Calculated properties

At the PET-MAD, harmonic, on a structure that the potential relaxed and DFT didn't level, monoclinic Li2Nb3O3 in Cm shows an upper-to-lower edge frequency ratio of the lowest phonon band gap (machine-learning potential, 1 if no gap) of 1, a zero-point energy from a machine-learned potential of 61.2 meV atom⁻¹ and a vibrational entropy at 298 K by a learned potential of 155.2 J/(mol K). According to PBEsol+DMFT, fct CoPt has a γ of 36.30 mJ/(mol K²). At the r²SCAN level, orthorhombic Fe4GaAl3 in Pmmm shows a convex hull distance ΔE_hull of 0.0 meV atom⁻¹, a cohesive energy per atom of 4.26 eV per atom, a DOS at the Fermi level of 0.22 per eV per atom, a Sommerfeld constant without mass enhancement of 4.16 mJ/(mol K²) and a theoretical density of 6.08 g/cm^3. At the r²SCAN level, Y6UO12 in R-3 shows a vibrational entropy at 50 K of 21 J/(mol K), a vibrational entropy at 100 K of 91 J/(mol K), a vibrational entropy at 200 K of 253 J/(mol K), a vibrational entropy at 298 K of 391 J/(mol K), a vibrational entropy at 600 K of 684 J/(mol K) and a vibrational entropy at 1000 K of 918 J/(mol K). At the r2SCAN+rVV10 level, Hf0.44Sc0.44Y0.12O1.72 glass (remark: a learned potential made the glass) shows a vibrational entropy at 300 K of 2.35 k_B per atom and a vibrational zero-point energy of 66.9 meV atom⁻¹. At the r2SCAN+rVV10 level, rhombohedral MgCdTe2 in R3m shows a constant-volume heat capacity at 50 K of 45.2 J/(mol K), a constant-volume heat capacity at 100 K of 72.8 J/(mol K), a constant-volume heat capacity at 200 K of 90.8 J/(mol K), a constant-volume heat capacity at 298 K of 95.6 J/(mol K), a constant-volume heat capacity at 600 K of 98.8 J/(mol K) and a constant-volume heat capacity at 1000 K of 99.2 J/(mol K). According to r2SCAN+rVV10, orthorhombic Hg2TaF6 in Cmmm has a convex hull distance ΔE_hull of 0.0 meV atom⁻¹, a cohesive energy per atom of 4.37 eV per atom, a DOS at the Fermi level of 0.05 per eV per atom, a Sommerfeld constant without mass enhancement of 0.99 mJ/(mol K²), a theoretical density of 7.83 g/cm^3 and a formation energy per atom including spin-orbit coupling of -2.670 eV per atom. According to r2SCAN+rVV10, Li2ZrGeTe4 in P2/m has a convex hull distance ΔE_hull of 45 meV atom⁻¹, a cohesive energy per atom of 3.73 eV per atom, a DOS at the Fermi level of 0.019 per eV per atom, a Sommerfeld constant without mass enhancement of 0.32 mJ/(mol K²), a theoretical density of 5.51 g/cm^3 and a formation energy per atom including spin-orbit coupling of -0.813 eV per atom.